Simulation summary

## o-FeLuO3, (100) surface plane, slab thickness = 5.5 Å
HSE results
surface energy γ: 1.25 J/m2